When Tl₂CaThSe₄ in P2/m is calculated with r²SCAN+rVV10, the energy separation ΔE to the next valence band is 0.74 eV. We ran DFT-r2SCAN on hexagonal zirconium monoxide and found that its theoretical density is 6.92 g/cm^3, its formation energy with respect to competing phases is -42 meV per atom, its E_coh per atom is 7.17 eV/atom and its total DOS at the Fermi energy is 0.02 per eV per atom. When MoPtNi₂ in I-4m2 is calculated with DFT-PBEsol, the Debye temperature derived from elastic moduli is 407.9 K. When LaAl(BO3)2 in R-3 is calculated with DFT-r2SCAN, the B–O nearest-neighbor distance is 1.37 Å, the Al–O nearest-neighbor distance is 1.91 Å and the La–O nearest-neighbor distance is 2.48 Å. When iron diboride in Pnma (temperature: 300, grain: 100) is calculated with DFT-r2SCAN, the lattice thermal conductivity along the most conductive direction at 300 K (BTE, r2SCAN) is 56.98 W/m-K, the isotopically pure average lattice thermal conductivity at 300 K (r2SCAN, BTE) is 55.84 W/m-K, the four-phonon scattering rate of heat-carrying phonons normalized to their total rate at 300 K (Boltzmann equation, r2SCAN functional) is 2.3 %, the MFP below which phonons contribute 50% of κ_lat at 300 K (r²SCAN, BTE) is 79.9 nm, the lattice thermal conductivity along the a axis at 300 K from the Boltzmann transport equation with r2SCAN is 50.56 W/m-K and the κL along b at 300 K (r2SCAN, phonon BTE) is 56.98 W/m-K. When Pb₂VO(PO₄)₂ in P2₁/c is calculated with r²SCAN+U, the calculated bandgap is 2.24 eV. When Nd₁₀OSe₁₄ in I4₁/acd (after r2SCAN+rVV10 structural relaxation) is calculated with G0W0 and the Wannier-Mott model, for the lowest exciton, which may be dark or indirect (remark: with the binding by the Wannier–Mott model; 4f levels left out), the calculated optical band gap is 2.49 eV. When P63/mmc Ti2AlN(0001) on R-3m CuGaO2(01-12) is calculated with r²SCAN+rVV10 (remark: this method failed a lab check: work of separation), the work of separation W_sep is 3.60 J m-2. When NiRh₄ in I4/m is calculated with DFT-r2SCAN, the stiffness matrix element C16 is -31.7 GPa. We ran r²SCAN+rVV10 on KTlCuBr4 in P21/m and found that its Cu–Br nearest-neighbor distance is 2.34 Å, its K–Br nearest-neighbor distance is 3.22 Å and its Tl–Br nearest-neighbor distance is 3.26 Å. We ran DFT-r2SCAN on the (100) Sr₂Sn surface in Pnma (Sr termination above Sr and 2 Sn, from the bulk band edges) and found that its surface ionization potential (IP) is 2.29 eV. When Tl₂CuCl₂F₂ in Cmce is calculated with r²SCAN+U+rVV10, the atomic volume is 21.1 Å³/atom.